DFT results

Formula	Space group	System	Method	Remark	Result
C3H4KN7O	P21	electrons	r2SCAN + spin-orbit coupling	The electrons are so heavy that they may hop rather than move in bands, which the calculation assumes	highest power factor normalised by the relaxation time at 600 K 6.4 ×10¹⁰ W/(m K² s); highest power factor normalised by the relaxation time at 900 K 5.6 ×10¹⁰ W/(m K² s)
ScRh3C	Pm-3m	holes	HSE06 + spin-orbit coupling	-	highest power factor normalised by the relaxation time at 300 K 23 ×10¹⁰ W/(m K² s); highest power factor normalised by the relaxation time at 600 K 67 ×10¹⁰ W/(m K² s); highest power factor normalised by the relaxation time at 900 K 110 ×10¹⁰ W/(m K² s)
Sr<sub>2</sub>(CN<sub>2</sub>)F<sub>2</sub>	P-3m1	CB electrons	HSE06 + spin-orbit coupling	-	highest power factor normalised by the relaxation time at 300 K 3.4 ×10¹⁰ W/(m K² s); highest power factor normalised by the relaxation time at 600 K 9.3 ×10¹⁰ W/(m K² s); highest power factor normalised by the relaxation time at 900 K 16 ×10¹⁰ W/(m K² s)
InGa7O12	P-1	electrons	r2SCAN + spin-orbit coupling	-	highest power factor normalised by the relaxation time at 300 K 2.1 ×10¹⁰ W/(m K² s); highest power factor normalised by the relaxation time at 600 K 5.8 ×10¹⁰ W/(m K² s); highest power factor normalised by the relaxation time at 900 K 10 ×10¹⁰ W/(m K² s)
Ba2VN3	Cmce	electrons	r2SCAN + spin-orbit coupling	-	highest power factor normalised by the relaxation time at 300 K 6.3 ×10¹⁰ W/(m K² s); highest power factor normalised by the relaxation time at 600 K 17 ×10¹⁰ W/(m K² s); highest power factor normalised by the relaxation time at 900 K 26 ×10¹⁰ W/(m K² s)
Y2SiO4(CO3)	P-1	holes	r2SCAN + spin-orbit coupling	The holes are so heavy that they may hop rather than move in bands, which the calculation assumes	highest power factor normalised by the relaxation time at 300 K 9.2 ×10¹⁰ W/(m K² s); highest power factor normalised by the relaxation time at 600 K 8.7 ×10¹⁰ W/(m K² s); highest power factor normalised by the relaxation time at 900 K 7.9 ×10¹⁰ W/(m K² s)
HfZr<sub>3</sub>O<sub>8</sub>	P-1	holes	HSE06 + spin-orbit coupling	-	highest power factor normalised by the relaxation time at 300 K 15 ×10¹⁰ W/(m K² s); highest power factor normalised by the relaxation time at 600 K 25 ×10¹⁰ W/(m K² s); highest power factor normalised by the relaxation time at 900 K 34 ×10¹⁰ W/(m K² s)
La<sub>3</sub>SiN<sub>4</sub>F	Pnma	CB electrons	HSE06 + spin-orbit coupling	-	maximum S²σ/τ at 300 K for abs(S) ≥ 100 μV/K 4.4 ×10¹⁰ W/(m K² s)
HgBeS2	I-42d	electrons	HSE06 + spin-orbit coupling	-	highest power factor normalised by the relaxation time at 300 K 2.0 ×10¹⁰ W/(m K² s); highest power factor normalised by the relaxation time at 600 K 5.5 ×10¹⁰ W/(m K² s); highest power factor normalised by the relaxation time at 900 K 9.8 ×10¹⁰ W/(m K² s)
Ba2CaSnS4	P2/m	holes	HSE06 + spin-orbit coupling	-	highest power factor normalised by the relaxation time at 300 K 20 ×10¹⁰ W/(m K² s); highest power factor normalised by the relaxation time at 600 K 42 ×10¹⁰ W/(m K² s); highest power factor normalised by the relaxation time at 900 K 49 ×10¹⁰ W/(m K² s)
černýite (copper cadmium tin sulfide)	-	CB electrons	HSE06 + spin-orbit coupling	-	highest power factor normalised by the relaxation time at 300 K 1.5 ×10¹⁰ W/(m K² s); highest power factor normalised by the relaxation time at 600 K 4.1 ×10¹⁰ W/(m K² s); highest power factor normalised by the relaxation time at 900 K 7.5 ×10¹⁰ W/(m K² s)
Ba<sub>2</sub>AgSbO<sub>6</sub>	I4/m	CB electrons	r2SCAN + spin-orbit coupling	The undoped crystal's own electrons and holes change the coefficient by 10 μV/K or more up to 10¹⁸ per cm³ at 600 K and up to 10¹⁹ at 900 K, and the second set's often at heavier doping and lower temperature too. Those values hang on the gap, and on giving electrons and holes the same relaxation time. r2SCAN usually makes a gap too narrow. HSE06 gives these bands a gap of 1.86 eV	highest power factor normalised by the relaxation time at 300 K 34 ×10¹⁰ W/(m K² s); highest power factor normalised by the relaxation time at 600 K 45 ×10¹⁰ W/(m K² s); highest power factor normalised by the relaxation time at 900 K 48 ×10¹⁰ W/(m K² s)
Ag<sub>6</sub>SbAsS<sub>6</sub>	R3	CB electrons	r2SCAN + spin-orbit coupling	-	highest power factor normalised by the relaxation time at 300 K 10 ×10¹⁰ W/(m K² s); highest power factor normalised by the relaxation time at 600 K 28 ×10¹⁰ W/(m K² s); highest power factor normalised by the relaxation time at 900 K 41 ×10¹⁰ W/(m K² s)
ZnIn<sub>3</sub>AsTe<sub>4</sub>	P1	CB electrons	r2SCAN + spin-orbit coupling	-	highest power factor normalised by the relaxation time at 300 K 7.4 ×10¹⁰ W/(m K² s); highest power factor normalised by the relaxation time at 600 K 24 ×10¹⁰ W/(m K² s); highest power factor normalised by the relaxation time at 900 K 37 ×10¹⁰ W/(m K² s)
Sr<sub>2</sub>Mg(BO<sub>3</sub>)<sub>2</sub>	R-3m	CB electrons	r2SCAN + spin-orbit coupling	-	highest power factor normalised by the relaxation time at 300 K 3.2 ×10¹⁰ W/(m K² s); highest power factor normalised by the relaxation time at 600 K 8.9 ×10¹⁰ W/(m K² s); highest power factor normalised by the relaxation time at 900 K 16 ×10¹⁰ W/(m K² s)
ZrMoO5	C2/c	holes	HSE06 + spin-orbit coupling	-	highest power factor normalised by the relaxation time at 300 K 49 ×10¹⁰ W/(m K² s); highest power factor normalised by the relaxation time at 600 K 67 ×10¹⁰ W/(m K² s); highest power factor normalised by the relaxation time at 900 K 74 ×10¹⁰ W/(m K² s)
La<sub>3</sub>RhO<sub>6</sub>	R-3	CB electrons	r2SCAN + spin-orbit coupling	The electrons are so heavy that they may hop rather than move in bands, which the calculation assumes	highest power factor normalised by the relaxation time at 300 K 7.1 ×10¹⁰ W/(m K² s); highest power factor normalised by the relaxation time at 600 K 6.2 ×10¹⁰ W/(m K² s); highest power factor normalised by the relaxation time at 900 K 4.9 ×10¹⁰ W/(m K² s)
cubic BaCl2	Fm-3m	holes	r2SCAN + spin-orbit coupling	-	highest power factor normalised by the relaxation time at 300 K 50 ×10¹⁰ W/(m K² s); highest power factor normalised by the relaxation time at 600 K 80 ×10¹⁰ W/(m K² s); highest power factor normalised by the relaxation time at 900 K 90 ×10¹⁰ W/(m K² s)
Ba<sub>2</sub>SrBi<sub>2</sub>	Cmc2<sub>1</sub>	CB electrons	HSE06 + spin-orbit coupling	-	highest power factor normalised by the relaxation time at 300 K 3.6 ×10¹⁰ W/(m K² s); highest power factor normalised by the relaxation time at 600 K 9.6 ×10¹⁰ W/(m K² s); highest power factor normalised by the relaxation time at 900 K 16 ×10¹⁰ W/(m K² s)
Sr<sub>2</sub>Ca<sub>3</sub>Sb<sub>4</sub>	P2<sub>1</sub>/c	holes	HSE06 + spin-orbit coupling	-	highest power factor normalised by the relaxation time at 300 K 8.2 ×10¹⁰ W/(m K² s); highest power factor normalised by the relaxation time at 600 K 21 ×10¹⁰ W/(m K² s); highest power factor normalised by the relaxation time at 900 K 28 ×10¹⁰ W/(m K² s)
BaTiTeO<sub>6</sub>	P312	holes	HSE06 + spin-orbit coupling	-	highest power factor normalised by the relaxation time at 300 K 15 ×10¹⁰ W/(m K² s); highest power factor normalised by the relaxation time at 600 K 20 ×10¹⁰ W/(m K² s); highest power factor normalised by the relaxation time at 900 K 21 ×10¹⁰ W/(m K² s)
CdGa4As4Se	R3m	holes	r2SCAN + spin-orbit coupling	The undoped crystal's own electrons and holes change the coefficient by 10 μV/K or more up to 10¹⁸ per cm³ at 900 K, and the second set's often at heavier doping and lower temperature too. Those values hang on the gap, and on giving electrons and holes the same relaxation time. r2SCAN usually makes a gap too narrow. HSE06 gives these bands a gap of 1.04 eV	maximum S²σ/τ at 300 K for abs(S) ≥ 100 μV/K 2.9 ×10¹⁰ W/(m K² s)
Zn<sub>2</sub>Sn<sub>2</sub>SbAs<sub>3</sub>	C2	holes	r2SCAN + spin-orbit coupling	The undoped crystal's own electrons and holes change the coefficient by 10 μV/K or more up to 10¹⁸ per cm³ at 300 K, up to 10¹⁹ at 600 K and up to 10¹⁹ at 900 K, and the second set's often at heavier doping and lower temperature too. Those values, of which some even have their sign reversed, hang on the gap, and on giving electrons and holes the same relaxation time. r2SCAN usually makes a gap too narrow. HSE06 gives these bands a gap of 0.46 eV	highest power factor normalised by the relaxation time at 300 K 6.6 ×10¹⁰ W/(m K² s); highest power factor normalised by the relaxation time at 600 K 24 ×10¹⁰ W/(m K² s); highest power factor normalised by the relaxation time at 900 K 48 ×10¹⁰ W/(m K² s)
BaMgPF	P4/nmm	electrons	HSE06 + spin-orbit coupling	-	highest power factor normalised by the relaxation time at 300 K 3.1 ×10¹⁰ W/(m K² s); highest power factor normalised by the relaxation time at 600 K 8.7 ×10¹⁰ W/(m K² s); highest power factor normalised by the relaxation time at 900 K 17 ×10¹⁰ W/(m K² s)
HgCd<sub>2</sub>O<sub>3</sub>	Imm2	CB electrons	r2SCAN + spin-orbit coupling	The undoped crystal's own electrons and holes change the coefficient by 10 μV/K or more up to 10¹⁹ per cm³ at 300 K, up to 10¹⁹ at 600 K and up to 10²⁰ at 900 K, and the second set's often at heavier doping and lower temperature too. Those values hang on the gap, and on giving electrons and holes the same relaxation time. r2SCAN usually makes a gap too narrow. HSE06 gives these bands a gap of 0.29 eV	highest power factor normalised by the relaxation time at 300 K 2.5 ×10¹⁰ W/(m K² s); highest power factor normalised by the relaxation time at 600 K 5.1 ×10¹⁰ W/(m K² s); highest power factor normalised by the relaxation time at 900 K 9.1 ×10¹⁰ W/(m K² s)
thorium diselenide	Pnma	holes	HSE06 + spin-orbit coupling	-	highest power factor normalised by the relaxation time at 300 K 9.0 ×10¹⁰ W/(m K² s); highest power factor normalised by the relaxation time at 600 K 27 ×10¹⁰ W/(m K² s); highest power factor normalised by the relaxation time at 900 K 45 ×10¹⁰ W/(m K² s)
MgAl2Te3Se	P1	electrons	HSE06 + spin-orbit coupling	-	maximum S²σ/τ at 300 K for abs(S) ≥ 100 μV/K 4.4 ×10¹⁰ W/(m K² s); maximum S²σ/τ at 600 K for abs(S) ≥ 100 μV/K 37 ×10¹⁰ W/(m K² s)
AgRhS<sub>2</sub>	P2<sub>1</sub>/m	holes	r2SCAN + spin-orbit coupling	The undoped crystal's own electrons and holes change the coefficient by 10 μV/K or more up to 10¹⁸ per cm³ at 600 K and up to 10¹⁹ at 900 K, and the second set's often at heavier doping and lower temperature too. Those values, of which some even have their sign reversed, hang on the gap, and on giving electrons and holes the same relaxation time. r2SCAN usually makes a gap too narrow. HSE06 gives these bands a gap of 1.62 eV	highest power factor normalised by the relaxation time at 300 K 24 ×10¹⁰ W/(m K² s); highest power factor normalised by the relaxation time at 600 K 52 ×10¹⁰ W/(m K² s); highest power factor normalised by the relaxation time at 900 K 71 ×10¹⁰ W/(m K² s)
Cu2GaAlSe4	I-4	holes	HSE06 + spin-orbit coupling	-	maximum S²σ/τ at 300 K for abs(S) ≥ 100 μV/K 8.8 ×10¹⁰ W/(m K² s)
silver fluorosulfate	P2<sub>1</sub>	holes	HSE06 + spin-orbit coupling	-	highest power factor normalised by the relaxation time at 300 K 9.2 ×10¹⁰ W/(m K² s); highest power factor normalised by the relaxation time at 600 K 12 ×10¹⁰ W/(m K² s); highest power factor normalised by the relaxation time at 900 K 11 ×10¹⁰ W/(m K² s)
SrAg2SiSe2S2	C2	holes	r2SCAN + spin-orbit coupling	The undoped crystal's own electrons and holes change the coefficient by 10 μV/K or more up to 10¹⁸ per cm³ at 900 K, and the second set's often at heavier doping and lower temperature too. Those values hang on the gap, and on giving electrons and holes the same relaxation time. r2SCAN usually makes a gap too narrow. HSE06 gives these bands a gap of 1.35 eV	highest power factor normalised by the relaxation time at 300 K 2.8 ×10¹⁰ W/(m K² s); highest power factor normalised by the relaxation time at 600 K 7.7 ×10¹⁰ W/(m K² s); highest power factor normalised by the relaxation time at 900 K 14 ×10¹⁰ W/(m K² s)
clinopyroxene zinc metasilicate	-	CB electrons	HSE06 + spin-orbit coupling	-	highest power factor normalised by the relaxation time at 300 K 2.7 ×10¹⁰ W/(m K² s); highest power factor normalised by the relaxation time at 600 K 7.5 ×10¹⁰ W/(m K² s); highest power factor normalised by the relaxation time at 900 K 14 ×10¹⁰ W/(m K² s)